DFT results

rev-vdW-DF2 predicts that SnTiTe4 (P-3m1) has a cell volume (Z = 1) of 177.3 Å³.

MACE-MPA-0 (machine-learned potential) gives hexagonal CrS (P6_3/mmc, #194) (remark: doubtful: it relaxed to a cell whose proportions differ from the given one's by over 8%) a unit-cell volume of 57.01 Å³, a number of formula units Z of 2 and a volume per atom of 14.25 Å³.

AM05 gives trigonal Sr2YS3 (P-3m1, #164) a volume of the conventional unit cell (6 atoms) of 146.0 Å³ and a volume per atom of 24.33 Å³.

rev-vdW-DF2 gives tetragonal GeGaSbSe4 (I-4m2, #119) a volume of the unit cell (Z = 2) of 355.6 Å³.

GGA-PBEsol gives Ir2ZnAl (P4/mmm) a unit cell volume (Z = 1) of 53.36 Å³ and a volume per atom of 13.34 Å³.

r2SCAN+rVV10 predicts that Hg4PoTe3 (P-43m) has a unit-cell volume (Z = 1) of 284.3 Å³.

r²SCAN gives tetragonal V2MoNi (P4/mmm, #123) a unit cell volume (Z = 1) of 53.00 Å³ and a volume per atom of 13.25 Å³.

r²SCAN gives rhombohedral Na3Os2Sb5 (R-3m, #166) a cell volume (hexagonal axes, 30 atoms) of 757.8 Å³ and a volume per atom of 25.26 Å³.

r2SCAN+rVV10 gives rhombohedral BaHf2SnO6 (R3m, #160) a unit cell volume (hexagonal axes, Z = 3) of 432.6 Å³.

HSE predicts that BaAu2BAs (I4mm) has a conventional cell volume (10 atoms) of 239.8 Å³ and a volume per atom of 23.98 Å³.

HSE06+D3 predicts that orthorhombic CsLiZn3Al2Te7 (P222_1, #17) has a unit cell volume (28 atoms) of 827.1 Å³ and a volume per atom of 29.54 Å³.

MACE-MPA-0 (machine-learned potential) gives monoclinic GaScSi2O7 (C2, #5) a unit cell volume (Z = 2) of 246.6 Å³.

MS0 predicts that rhombohedral Zr2InN (R-3m, #166) has a conventional cell volume (hexagonal axes) of 208.2 Å³ and a number of atoms in the cell of 12.

GGA-PBEsol predicts that cubic Cr2Co (Fd-3m, #227) has a cell volume of 266.0 Å³ and a number of formula units Z of 8.

r2SCAN+rVV10 gives greenockite (CdS) a conventional cell volume of 100.2 Å³ and a number of formula units Z of 2.

r2SCAN+rVV10 predicts that CuAg3In2 (P2/m) has a volume of the conventional unit cell (Z = 1) of 105.4 Å³.

r²SCAN predicts that tetragonal Mg4NiGa (I422, #97) has a unit cell volume (Z = 2) of 217.7 Å³.

r²SCAN predicts that trigonal NaCu6As3 (P31m, #157) has a unit cell volume (20 atoms) of 352.0 Å³ and a volume per atom of 17.60 Å³.

EAM (force field) gives tetragonal Co2NiAl3 (P4/mmm, #123) a volume of the unit cell (6 atoms) of 78.90 Å³.

B3LYP predicts that inverse spinel NiFe2O4 (Imma, #74) has a volume of the conventional unit cell (28 atoms) of 296.5 Å³.

optB86b-vdW gives rock-salt TiN (Fm-3m, #225) a unit cell volume of 75.44 Å³ and a number of atoms in the cell of 8.

HSE06+D3(BJ) gives monoclinic Ti2IClBr4 (Pm, #6) a cell volume V of 220.5 Å³, a number of formula units Z of 1 and a volume per atom of 27.56 Å³.

AM05 predicts that tetragonal Zr2AuZn (P4/mmm, #123) has a volume of the conventional unit cell (4 atoms) of 73.25 Å³ and a volume per atom of 18.31 Å³.

GGA-PBEsol gives hexagonal SrAl2P2 (P6_3/mmc, #194) a unit-cell volume of 223.8 Å³ and a number of atoms in the cell of 10.

GGA-PBE gives tetragonal Nb4NiSi (P4/mcc, #124) a unit-cell volume of 193.2 Å³ and a number of formula units Z of 2.

r²SCAN predicts that orthorhombic Rb4SnO4 (P2_12_12_1, #19) has a cell volume V (36 atoms) of 825.1 Å³ and a volume per atom of 22.92 Å³.

GGA-PBEsol predicts that monoclinic ZrTi2V6 (C2/m, #12) has a unit-cell volume of 263.5 Å³ and a number of atoms in the cell of 18.

r2SCAN+rVV10 gives tetragonal AcPtSi (P4/nmm, #129) a unit-cell volume of 141.2 Å³, a number of formula units Z of 2 and a volume per atom of 23.53 Å³.

r²SCAN predicts that trigonal K3PrSb2O6 (P-3m1, #164) has a unit cell volume (Z = 1) of 238.0 Å³.

r2SCAN-L predicts that tetragonal Hf4Al (I4/m, #87) has a cell volume V of 208.6 Å³ and a number of atoms in the cell of 10.

PET-OMAD-S (machine-learned potential) predicts that ZrScB4 (P6/mmm) has a unit-cell volume (6 atoms) of 59.70 Å³ and a volume per atom of 9.950 Å³.

PBE+D3(BJ) gives cubic Ag2O a unit cell volume (Z = 2) of 107.6 Å³.